DFT results

| formula | symmetry | case | method | remark | result |
|---|---|---|---|---|---|
| magnesium scandium sulfide (MgScS2) | R-3m | - | HISS | - | stiffness matrix element C13 58.18 GPa; stiffness matrix element C33 166.6 GPa; stiffness matrix element C44 68.12 GPa; polycrystalline Poisson's ratio ν (Hill average) 0.234; longitudinal wave velocity of the polycrystalline aggregate 7.458 km/s; aggregate shear-wave velocity VS 4.395 km/s |
| strontium copper arsenide (SrCuAs2) | P4/nmm | - | r2SCAN | - | mean net atomic charge of Sr from Bader analysis 1.40 e; mean net atomic charge of Cu from Bader analysis 0.18 e; mean net atomic charge of As from Bader analysis -0.79 e |
| zirconium vanadium carbide (ZrV2C2) | R-3m | in the TaV2C2 lattice | r2SCAN | without LO-TO splitting | ω_max(Γ) 649 cm⁻¹ |
| Rb2SeS3 | C2/c | - | r2SCAN+rVV10 | - | cell volume per atom 28 Å³ per atom |
| gallium nitride | - | Li_Ga-In_Ga complex | HSE06 | shallow levels aren't counted | highest stable charge state 1 e; lowest stable charge state q_min -2 e |
| orthorhombic iodine | Cmce | - | r2SCAN+rVV10 | - | c-axis hole mass mh,c 0.18 m₀; hole effective mass along b 0.49 m₀; effective mass of holes in the a direction 3.2 m₀ |
| InTaOBr4 | C2 | sheet, 1 layer | HSE06 | - | theoretical bandgap 1.7 eV |
| Y-Ir-Al compound YIr2Al4 | Pnma | - | r2SCAN | - | optical reflectivity R at 450 nm 47 %; optical reflectivity R at 550 nm 57 %; optical reflectivity R at 633 nm 61 %; optical reflectivity R at 650 nm 62 % |